Simulation summary

| Crystal | Space group | Method | ρ_ph(300 K) [uOhm cm] | Electron mean free path due to electron-phonon scattering at 300 K [nm] |
|---|---|---|---|---|
| Heusler Rh2MnGe | Fm-3m | phonons alone in PBEsol, with the spins held in order, at 300 K | 23.58 | 7.9 |